B2 FeCo(110) surface by PET-MAD, on structures that it relaxed and DFT didn't (remark: on (110), next to Co and Fe) => N2 dissociation barrier from the adsorbed state, with energies and relaxed structures from a machine-learned interatomic potential 0.60 eV, N2 dissociation final-state energy EFS (adjacent fragments, ML potential energies and geometries) -2.37 eV